Calculations on yttrium manganese silicide (YMn2Si3) (space group #63) with r2SCAN yield an Y 4d electron count per atom (filled states) of 2.2, a centroid of the occupied Y 4d PDOS (EF = 0) of -2.72 eV, a Mn 3d electron count per atom (filled states) of 6.1, a centroid of the occupied Mn 3d PDOS (EF = 0) of -2.18 eV, a Si 3p electron count per atom (filled states) of 2.9 and a centroid of the occupied Si 3p PDOS (EF = 0) of -4.22 eV.
With r2SCAN+rVV10, we obtain for potassium ruthenium phosphide (KRuP) (space group #129) a net magnetic moment μ of 0.00 μB/atom.
Calculations on barium titanium oxide (BaTi6O12) (space group #2) with r2SCAN+U yield a bulk/shear modulus ratio of 3.63, a speed of sound (longitudinal) of 6.20 km/s, a shear-wave speed cs of 2.79 km/s, a mean sound velocity vm of 3.14 km/s, a ΘD of 407 K and a κL,min of 1.2 W/m-K.
With r2SCAN, we obtain for barium lanthanum hafnium oxide (BaLaHf2O5) (space group #123) a formation energy of -3.30 eV per atom.
With r2SCAN+rVV10, we obtain for lithium copper bismuth antimonide (LiCu2Bi7Sb2) (space group #160) a density of 8.77 g/cm^3, a decomposition energy ΔEd (compound minus competing phases) of 83 meV per atom, an E_coh of 2.78 eV per atom and a total density of states (TDOS) at EF of 0.183 per eV per atom.
With r2SCAN with spin–orbit coupling, we obtain for CdZnGe2P4 (space group I-4) an intrinsic σ/τ along the a axis at 900 K of 0.0022 ×10¹⁸ per Ω m s and an undoped electrical conductivity over relaxation time along the c axis at 900 K of 0.0021 ×10¹⁸ per Ω m s.
With HSE06, we obtain for lead tin sulfide (PbSnS2) (space group #38) a theoretical energy gap of 1.04 eV. In the lab, PbSnS2 (Pnma) shows an optical gap of 1.05 eV.
With r2SCAN+U, we obtain for cobalt manganese tungsten oxide (Co2MnWO6) (space group #146) a shear modulus μ of 56 GPa and a Young's modulus of 151 GPa.